Calculated properties

Pd6In5Sn (Cmmm) | r2SCAN meta-GGA | unit-cell volume (24 atoms) 422.6 Å³
Sr2CoRh2 (Immm) | r2SCAN meta-GGA | cell volume V 220.1 Å³ | number of formula units Z 2
YAl3O6 (Pc) | r2SCAN meta-GGA | cell volume (Z = 2) 188.6 Å³
CaZrTe3 (Pnma) | DFT (PBEsol) (remark: doubtful) | volume of the unit cell 595.3 Å³ | number of formula units Z 4 | volume per atom 29.77 Å³
Si5Se7 (C2/m) | r2SCAN meta-GGA (remark: doubtful: it relaxed to a cell whose proportions differ from the given one's by over 8%) | unit cell volume (Z = 2) 558.8 Å³
Na3SbO3 (I-43m) | SevenNet-l3i5 (machine-learned potential) | unit cell volume (56 atoms) 890.4 Å³ | volume per atom 15.90 Å³
Ga2In5As2Sb5 (R3m) | DFT (PBEsol) | cell volume V (hexagonal axes) 1303 Å³ | number of atoms in the cell 42 | volume per atom 31.03 Å³
BaAs2Sb (C2/m) | MACE-MPA-0 (machine-learned potential) | cell volume V (16 atoms) 501.3 Å³
BeAlF5 (P4/n) | r2SCAN meta-GGA | volume of the unit cell 137.9 Å³ | number of atoms in the cell 14
alpha-quartz GeO2 (P3121) | SevenNet-0 (machine-learned potential) | cell volume V 128.9 Å³ | number of atoms in the cell 9 | volume per atom 14.32 Å³
PbBi3 (R-3m) | r2SCAN+rVV10 | unit cell volume (hexagonal axes) 1640 Å³ | number of formula units Z 12 | volume per atom 34.16 Å³
Cu3O4 (I41/amd) | DFT (PBEsol) | unit-cell volume (28 atoms) 285.9 Å³
VCoAs (Pnma) | DFT (PBE) | unit cell volume (12 atoms) 155.2 Å³ | volume per atom 12.93 Å³
Ge2SSe (P21/m) | DFT-LDA | cell volume V 163.1 Å³ | number of formula units Z 2
Nb2WVS8 (Cmmm) | r2SCAN meta-GGA | cell volume (Z = 2) 468.9 Å³
antifluorite potassium sulfide | HSE06 hybrid DFT | cell volume 407.8 Å³ | number of atoms in the cell 12